Simulation summary

We ran MACE-MPA-0 (machine-learned potential) on Al3GaO6 (space group R32) and found that its conventional cell volume (hexagonal axes) is 543.0 Å³ and its number of formula units Z is 6.